Within r2SCAN, Nb5N4 (#1) is found to have a net magnetic moment μ of 0.00 μ_B/atom.
Within r2SCAN+rVV10, Ga2InCl7 (#33) is found to have an energy above the hull (EAH) of 0.0 meV per atom, a cohesive energy of the solid of 3.14 eV atom⁻¹ and a ρ of 3.08 g/cm3.
Within r2SCAN, Bi2GeO5 (#15) is found to have a Frohlich constant for electrons of 2.93, an electron-polaron binding energy Eb of 136 meV, a polaronic electron mass of 1.4 m₀ and an averaged LO-phonon energy ELO of 44 meV.
IrSr5Ba4 (#139) was studied in r2SCAN, where its V/N equals 54.4 A^3/atom.
Within r2SCAN+D4, C10H6I2N2O4 (P-1) is found to have an electron effective mass m* of 4.73 m₀.
a (102)-oriented tetragonal silver tetraiodomercurate surface (I-terminated, with Ag2HgI2 beneath, from the bulk band edges) was studied in HSE06, where its surface EA equals 4.37 eV.
Ga2P3O9F3 (#176) was studied in r2SCAN, where its EFG tensor eigenvalue Vzz for F equals 17.0 ×10²¹ V/m² and its asymmetry parameter η of the F EFG tensor equals 0.03.
Within r2SCAN + spin-orbit coupling, mobile electrons in C10H12O14Y2 (#2) (remark: The electrons are so heavy that they may hop rather than move in bands, which the calculation assumes) is found to have a Seebeck coefficient S at T = 300 K and doping concentration 1e+18 cm⁻³ of -751 uV/K, a Seebeck coefficient S at T = 300 K and doping concentration 1e+19 cm⁻³ of -553 uV/K, a Seebeck coefficient S at T = 300 K and doping concentration 1e+20 cm⁻³ of -353 uV/K and a Seebeck coefficient S at T = 300 K and doping concentration 1e+21 cm⁻³ of -140 uV/K.